Simulation summary

Ra2YMoO6 in Fm-3m, (110) surface, 8.9 Å film / HSE06 hybrid DFT / near-Fermi-level density of states (DOS, window half-width ≈ 0.2 eV) 0.367 states/eV per atom